DFT results

Ga4AlAs3Sb2 (Cm), neutral Al self-interstitial, 30-atom supercell | r2SCAN meta-GGA | largest displacement of a host atom: 0.138 Å
Pb2SnS2Te (P3m1), neutral Sn-on-Pb antisite (site 2 of 4), 36-atom cell | HSE06 hybrid DFT (remark: doubtful: the cells may differ in a second way, such as a distortion that only some of them made, so their differences needn't come from the stated change) | largest displacement of a host atom: 0.210 Å